Calculated properties

- monoclinic BiSb3S6 in #11: HSE06 hybrid DFT computed least direct gap 1.51 eV
- monoclinic Sr6Cu(CN2)2N3 in #14: r2SCAN meta-GGA nearest neighbours (C–N) 1.23 Å, nearest neighbours (Cu–N) 1.88 Å, nearest neighbours (Sr–N) 2.54 Å
- α-Mn2SiO4: r2SCAN+U, Reuss's bound at 300 K bulk modulus 121 GPa [measured: bulk modulus 127.88 GPa (olivine, single crystal, 298 K, isothermal, Hill average of single-crystal constants, resonance)]
- amorphous Al2SiO5, interstitial O, mean over sites: HSE06 hybrid DFT (remark: this method missed its lab check; a learned potential made the glass; HSE06 spreads holes too much in silica; only 1 of 6 sites gave a value) vertical level above valence band (charge 0 to -1) 6.22 eV, vertical level below conduction band (charge 0 to -1) -0.65 eV
- a-SiLaZrOx (Si:La:Zr = 69:25:6): r2SCAN+rVV10 (remark: a learned potential made the glass; this method failed its lab check; its conductivities tend to be low) Allen-Feldman thermal conductivity (600 K) 0.809 W/(m K)
- orthorhombic IF3 in #36, at 1 GPa: PET-MAD-S 1.6+D3(BJ) (machine-learned potential) (remark: doubtful: this method may have relaxed the cell to another structure than the given one) volume 16.2 Å³ per atom
- tetragonal Ag2ScBO4 in #82, on the lattice of Ag2AlBO4: HSE06+BSE binding energy of the lowest direct exciton 0.410 eV
- monoclinic SrCuP2O7 in #14: HSE06 hybrid DFT electronic permittivity 2.81, refractive index 1.68, birefringence 0.061, reflectance below the gap 0.064, electronic polarisability 12.3 Å³ per formula unit
- tetragonal intermetallic Cd4CoCu3 in #123: r2SCAN-L net magnetic moment 0.17 μB per atom
- SrCa2YPd in P4/mmm: r2SCAN meta-GGA interband ε2 (3 eV) 3.4, interband ε2 (5 eV) 2.8
- hexagonal strontium iridium indium germanide Sr3IrIn3Ge2 in #189: HSE06 hybrid DFT computed band gap 0.00 eV
- orthorhombic lanthanum iron nitride La2FeN3 in #71: r2SCAN meta-GGA field gradient Vzz (La) -6.15 ×10²¹ V/m², field gradient's asymmetry (La) 0.11, quadrupole coupling size (La) 30.6 MHz, highest NQR line (La) 6.56 MHz, field gradient Vzz (Fe) -1.86 ×10²¹ V/m², field gradient's asymmetry (Fe) 0.93
- rutile SnO2 in #136, v_O-v_O pair: HSE06 hybrid DFT (remark: v_O–v_O(+4) may not be converged; shallow levels aren't counted) highest stable charge 4 e
- tetragonal intermetallic Sc4HfRu in #123: DFT (PBEsol) volume 21.0 Å³ per atom
- a-AlSiOx (Al:Si = 67:33): r2SCAN meta-GGA (remark: a learned potential made the glass) computed gap with tail states 4.535 eV
- tetragonal intermetallic Zr3Ir2Zn in #123: r2SCAN meta-GGA nearest neighbours (Zr–Ir) 2.84 Å, nearest neighbours (Zr–Zn) 2.89 Å
- tetragonal palladium copper silicide Pd4CuSi3 in #123: r2SCAN meta-GGA density of states within about 0.2 eV of the Fermi level 0.338 states/eV per atom
- L10 FePt, at 600 K: r2SCAN meta-GGA median free path (heat carriers) 6.9 nm, median speed (heat carriers) 2.3 km/s, median lifetime (heat carriers) 2.6 ps
- orthorhombic yttrium copper hafnium sulfide YCuHfS4 in #74, free holes: r2SCAN + spin-orbit coupling (remark: The undoped crystal's own electrons and holes change the coefficient by 10 μV/K or more up to 10¹⁹ per cm³ at 600 K and up to 10²⁰ at 900 K, and the second set's often at heavier doping and lower temperature too. Those values, of which some even have their sign reversed, hang on the gap, and on giving electrons and holes the same relaxation time. r2SCAN usually makes a gap too narrow. HSE06 gives these bands a gap of 0.99 eV) highest power factor over relaxation time (300 K) 8.9 ×10¹⁰ W/(m K² s), highest power factor over relaxation time (600 K) 24 ×10¹⁰ W/(m K² s), highest power factor over relaxation time (900 K) 34 ×10¹⁰ W/(m K² s)
- a-Si3N4, H_N center, mean over sites: HSE06 hybrid DFT (remark: this method missed its lab check in oxides; a learned potential made the glass; only 2 of 6 sites gave a value) vertical level above valence band (charge -1 to 0) 2.57 eV, vertical level below conduction band (charge -1 to 0) 1.63 eV
- trigonal magnesium beryllium arsenide MgBe2As2 in #164: r2SCAN meta-GGA distance to the next valence band 0.00 eV
- trigonal strontium cerium indium bromide SrCeInBr6 in #163: r2SCAN+U field gradient Vzz (Sr) 1.37 ×10²¹ V/m², field gradient's asymmetry (Sr) 0.00, quadrupole coupling size (Sr) 10.1 MHz, highest NQR line (Sr) 1.69 MHz, field gradient Vzz (In) 0.60 ×10²¹ V/m², field gradient's asymmetry (In) 0.00
- P42/nmc HfO2(100) on F-43m ScPtSb(110): r2SCAN+rVV10 with HSE06 band edges valence offset (film less substrate) -4.96 eV, conduction offset (film less substrate) 0.57 eV
- tetragonal intermetallic WIr4Al3 in #123: PET-OMat-S (machine-learned potential) volume 14.1 Å³ per atom